Computed values

When Sc2TcPt [Fm-3m] is calculated with phonons alone in PBEsol, at 300 K, the 300 K mean free path of conduction electrons is 16.0 nm.
We ran phonons alone in PBEsol, at 300 K on LiLaSnGe [Cmcm] and found that its 300 K mean free path of conduction electrons is 9.7 nm.
When RbAgCd4As2 [R-3m] is calculated with phonons alone in PBEsol, at 300 K, the 300 K mean free path of conduction electrons is 33.4 nm.
When Zr2Pt [I4/mmm] is calculated with phonons alone in PBEsol, at 300 K, the 300 K mean free path of conduction electrons is 8.2 nm.
We ran phonons alone in r²SCAN, at 300 K on La2C2I [C2/m] and found that its 300 K mean free path of conduction electrons is 4.8 nm.
When SrPd2P2 [I4/mmm] is calculated with phonons alone in PBEsol, at 300 K, the 300 K mean free path of conduction electrons is 7.6 nm.
We ran phonons alone in PBEsol, at 300 K on YCoGa2 [Cmcm] and found that its 300 K mean free path of conduction electrons is 2.7 nm.
We ran phonons alone in PBEsol, at 300 K on Zr2SiAsTe2 [P-4m2] and found that its 300 K mean free path of conduction electrons is 13.4 nm.
We ran phonons alone in PBEsol, at 300 K on MgPt2Al2 [P-3m1] and found that its 300 K mean free path of conduction electrons is 14.1 nm.